DFT (r2SCAN) predicts that Se on the Ni site in cubic Ni2GeO4 (space group Fd-3m, No. 227) (Se doping level: 25%) (remark: doubtful: the cell's symmetry or starting geometry may have kept it from a lower structure) has a net spin magnetic moment per cell of 0.000 Bohr magnetons and a largest atomic spin magnetic moment of 0.021 Bohr magnetons. DFT-LDA gives Ti substituting for La in LaCN2F (space group Cmcm) (1 in 6) a net spin magnetic moment per cell of 0.999 Bohr magnetons and a largest atomic spin magnetic moment of 0.908 Bohr magnetons. DFT (r2SCAN) gives vanadium on the Bi site in paraguanajuatite (Bi2Se3) (site fraction 1/14) a net spin magnetic moment per cell of 2 Bohr magnetons. hybrid DFT (HSE06) gives a neutral Mn-on-Li antisite in LiCu3MnSe4 (space group P-43m) (36-atom cell) a net spin magnetic moment per cell of 18 Bohr magnetons and a largest atomic spin magnetic moment of 4.357 Bohr magnetons. DFT (PBEsol) predicts that Bi on the Si site (site 2 of 5) in triclinic CaSi2O5 (site fraction 1/8) has a net spin magnetic moment per cell of 1 Bohr magnetons and a largest atomic spin magnetic moment of 0.141 Bohr magnetons. DFT (r2SCAN) predicts that Bi on the Ge site in tetragonal ordered ZnGe0.5Si0.5N2 (space group I-4, No. 82) (site fraction 1/4) has a net spin magnetic moment per cell of 0.999 Bohr magnetons and a largest atomic spin magnetic moment of 0.167 Bohr magnetons. DFT (r2SCAN) gives a neutral As interstitial in orthorhombic In5Al2PAs6 (space group Imm2, No. 44) (simulation box of 28 atoms) (remark: doubtful: the moment doesn't fit the electron count, so bands are partly filled on this k-mesh) a net spin magnetic moment per cell of 0.833 Bohr magnetons and a largest atomic spin magnetic moment of 0.193 Bohr magnetons. DFT (PBEsol) predicts that a neutral Tl interstitial in rhombohedral K2TlAsCl6 (space group R3, No. 146) (simulation box of 30 atoms) has a net spin magnetic moment per cell of 1 Bohr magnetons and a largest atomic spin magnetic moment of 0.298 Bohr magnetons. optB88-vdW gives a neutral Rb interstitial in monoclinic RbTaSBr4 (space group C2, No. 5) (simulation box of 28 atoms) a net spin magnetic moment per cell of 1 Bohr magnetons and a largest atomic spin magnetic moment of 0.316 Bohr magnetons. r2SCAN+D3(BJ) predicts that Sn on the Ga site (site 4 of 5) in trigonal ordered In0.375Ga0.625Se (space group P3m1, No. 156) (site fraction 1/15) (remark: doubtful) has a net spin magnetic moment per cell of 0.333 Bohr magnetons and a largest atomic spin magnetic moment of 0.053 Bohr magnetons. DFT (r2SCAN) predicts that a neutral vacancy on the As sublattice (site 2 of 7) in rhombohedral InGa4Al2As7 (space group R3m, No. 160) (simulation box of 42 atoms) has a net spin magnetic moment per cell of 1 Bohr magnetons and a largest atomic spin magnetic moment of 0.137 Bohr magnetons. mTASK gives Cl on the O site (4-fold site) in triclinic ordered Ba0.5Ca0.5RuO4 (space group P-1, No. 2) (site fraction 1/24) a net spin magnetic moment per cell of 11 Bohr magnetons and a largest atomic spin magnetic moment of 1.182 Bohr magnetons. r2SCAN+rVV10 gives Zr on the Ti site (13-fold site) in tetragonal Ti4Rh3Co (space group P4/mmm, No. 123) (site fraction 1/16) (remark: doubtful) a net spin magnetic moment per cell of 4.499 Bohr magnetons. DFT (PBEsol) predicts that Ti substituting for Sc in a sheet of ScPS4 (1 in 6) has a net spin magnetic moment per cell of 1 Bohr magnetons and a largest atomic spin magnetic moment of 0.645 Bohr magnetons. SOGGA gives Sn on the In site (next to 3 P and 1 Sb) in trigonal ordered In0.75Ga0.25P0.5Sb0.5 (space group P3m1, No. 156) (Sn doping level: 8.33%) (remark: doubtful: the moment doesn't fit the electron count, so bands are partly filled on this k-mesh) a net spin magnetic moment per cell of 0.558 Bohr magnetons and a largest atomic spin magnetic moment of 0.087 Bohr magnetons. DFT (PBEsol) predicts that H on the O site (site 1 of 3) in thortveitite-type Ca2As2O7 (site fraction 1/21) has a net spin magnetic moment per cell of 1 Bohr magnetons and a largest atomic spin magnetic moment of 0.082 Bohr magnetons. DFT (r2SCAN) predicts that Gd on the Hf site in cotunnite HfO2 (space group Pnma, No. 62) (Gd doping level: 12.5%) has a net spin magnetic moment per cell of 6 Bohr magnetons and a largest atomic spin magnetic moment of 6.743 Bohr magnetons. r2SCAN+rVV10 gives Ca on the Ti site in tetragonal SrTiO3 (space group I4/mcm, No. 140) (site fraction 1/8) (remark: doubtful: the moment doesn't fit the electron count, so bands are partly filled on this k-mesh) a net spin magnetic moment per cell of 1.814 Bohr magnetons and a largest atomic spin magnetic moment of 0.164 Bohr magnetons. DFT (r2SCAN) predicts that W on the Al site in cubic AlP (site fraction 1/27) (remark: doubtful: the moment doesn't fit the electron count, so bands are partly filled on this k-mesh) has a net spin magnetic moment per cell of 2.75 Bohr magnetons and a largest atomic spin magnetic moment of 1.405 Bohr magnetons. hybrid DFT (HSE06) gives neutral interstitial H in rhombohedral Ga4BAs3Sb2 (space group R3m, No. 160) (simulation box of 40 atoms) (remark: doubtful) a net spin magnetic moment per cell of 1 Bohr magnetons and a largest atomic spin magnetic moment of 0.177 Bohr magnetons. DFT (r2SCAN) gives Al on the Ge site (site 2 of 2) in tetragonal Mg3In2Ge3N8 (space group P-4, No. 81) (site fraction 1/6) a net spin magnetic moment per cell of 1 Bohr magnetons and a largest atomic spin magnetic moment of 0.099 Bohr magnetons. r2SCAN+rVV10 gives In on the Sr site in orthorhombic SrO2 (space group Cmcm, No. 63) (site fraction 1/12) a net spin magnetic moment per cell of 1 Bohr magnetons and a largest atomic spin magnetic moment of 0.322 Bohr magnetons. DFT-LDA gives a neutral Br vacancy in Li2PdBr6 (space group P-31m) (27-atom cell) a net spin magnetic moment per cell of 1 Bohr magnetons and a largest atomic spin magnetic moment of 0.389 Bohr magnetons. r2SCAN+D3(BJ)-ATM gives Ge on the Cu site in 3R beta-CuCNS (site fraction 1/16) a net spin magnetic moment per cell of 1 Bohr magnetons and a largest atomic spin magnetic moment of 0.134 Bohr magnetons. r2SCAN+D3(BJ) predicts that Pd substituting for Cu in AgCu2PS4 (space group Pmn21) (25% Pd) has a net spin magnetic moment per cell of 1 Bohr magnetons and a largest atomic spin magnetic moment of 0.401 Bohr magnetons. DFT (r2SCAN) predicts that a neutral vacancy on the Al sublattice (site 1 of 4) in rhombohedral ordered AlP0.25As0.75 (space group R3m, No. 160) (simulation box of 32 atoms) (remark: doubtful: the moment doesn't fit the electron count, so bands are partly filled on this k-mesh) has a net spin magnetic moment per cell of 1.135 Bohr magnetons and a largest atomic spin magnetic moment of 0.183 Bohr magnetons.